Simulation summary

r2SCAN meta-GGA predicts that Zr2Fe5B4 (space group Fmmm, No. 69) has an interband contribution to ε2 at 3 eV of 14 and an interband contribution to ε2 at 5 eV of 9.6.